Task: estimate the DFT (r2SCAN) result for LiTl in Cmce.
Answer: unscreened plasma energy of free electrons 3.37 eV, least unscreened plasma energy over polarisations 3.12 eV, lowest plasmon 10.03 eV, plasmonic quality −ε1/ε2 at 633 nm 0.82, sunlight absorbed by an opaque piece 26 % and daylight through a 10 nm film 21 %

Task: estimate the DFT (r2SCAN) result for Sc5Pt4Au in P4/mmm.
Answer: unscreened plasma energy of free electrons 6.26 eV, least unscreened plasma energy over polarisations 4.82 eV, lowest plasmon 12.00 eV, plasmonic quality −ε1/ε2 at 633 nm 1.1, sunlight absorbed by an opaque piece 35 % and daylight through a 10 nm film 59 %

Task: estimate the DFT (r2SCAN) result for ZrIrP in P21/m.
Answer: unscreened plasma energy of free electrons 2.23 eV, least unscreened plasma energy over polarisations 1.53 eV, lowest plasmon 21.70 eV, sunlight absorbed by an opaque piece 49 %, daylight through a 10 nm film 18 % and width of hyperbolic range 0.00 eV

Task: estimate the DFT (r2SCAN) result for Ti3Pd in Pm-3n.
Answer: unscreened plasma energy of free electrons 3.14 eV, least unscreened plasma energy over polarisations 3.04 eV, lowest plasmon 10.22 eV, plasmonic quality −ε1/ε2 at 633 nm 0.50, sunlight absorbed by an opaque piece 36 % and daylight through a 10 nm film 24 %

Task: estimate the DFT (r2SCAN) result for NbFe4Cu in F-43m.
Answer: unscreened plasma energy of free electrons 3.32 eV, lowest plasmon 11.29 eV, sunlight absorbed by an opaque piece 38 %, daylight through a 10 nm film 18 % and mean interband ε2 from 800 to 2500 nm 52

Q: What does DFT (r2SCAN) give for GdRu2SiC in Cmcm?
A: The unscreened plasma energy of free electrons is 3.19 eV, the least unscreened plasma energy over polarisations is 2.60 eV, the lowest plasmon is 18.59 eV, the sunlight absorbed by an opaque piece is 47 %, the daylight through a 10 nm film is 26 % and the width of hyperbolic range is 0.00 eV.

Task: estimate the DFT (r2SCAN) result for MgAu4Al in C2/m.
Answer: unscreened plasma energy of free electrons 7.27 eV, least unscreened plasma energy over polarisations 6.87 eV, plasmonic quality −ε1/ε2 at 633 nm 1.4, sunlight absorbed by an opaque piece 25 %, daylight through a 10 nm film 35 % and width of hyperbolic range 0.00 eV

Q: What does DFT (r2SCAN) give for Hf2ZrAlN in Cmcm?
A: The unscreened plasma energy of free electrons is 3.93 eV, the least unscreened plasma energy over polarisations is 1.89 eV, the lowest plasmon is 17.26 eV, the sunlight absorbed by an opaque piece is 48 %, the daylight through a 10 nm film is 26 % and the width of hyperbolic range is 0.00 eV.

Task: estimate the DFT (r2SCAN) result for MgNb2Co2 in P4/mbm.
Answer: unscreened plasma energy of free electrons 2.22 eV, least unscreened plasma energy over polarisations 2.08 eV, lowest plasmon 16.39 eV, sunlight absorbed by an opaque piece 42 %, daylight through a 10 nm film 15 % and width of hyperbolic range 0.00 eV

Q: What does DFT (r2SCAN) give for Mg3Ag4 in I4/mmm?
A: The unscreened plasma energy of free electrons is 8.05 eV, the lowest plasmon is 7.75 eV, the plasmonic quality −ε1/ε2 at 633 nm is 1.1, the sunlight absorbed by an opaque piece is 16 %, the daylight through a 10 nm film is 28 % and the width of hyperbolic range is 0.00 eV.

Task: estimate the DFT (r2SCAN) result for ScZr4Zn in C2/c.
Answer: unscreened plasma energy of free electrons 2.24 eV, least unscreened plasma energy over polarisations 2.12 eV, lowest plasmon 15.63 eV, plasmonic quality −ε1/ε2 at 633 nm 0.23, sunlight absorbed by an opaque piece 37 % and daylight through a 10 nm film 21 %

Q: What does DFT (r2SCAN) give for Sr4Zn3 in R-3m?
A: The unscreened plasma energy of free electrons is 2.51 eV, the least unscreened plasma energy over polarisations is 2.32 eV, the lowest plasmon is 9.27 eV, the plasmonic quality −ε1/ε2 at 633 nm is 0.81, the sunlight absorbed by an opaque piece is 34 % and the daylight through a 10 nm film is 47 %.

Task: estimate the DFT (r2SCAN) result for Au6ZnSb in P4/mmm.
Answer: unscreened plasma energy of free electrons 5.99 eV, least unscreened plasma energy over polarisations 5.53 eV, lowest plasmon 10.71 eV, plasmonic quality −ε1/ε2 at 633 nm 0.97, sunlight absorbed by an opaque piece 27 % and daylight through a 10 nm film 28 %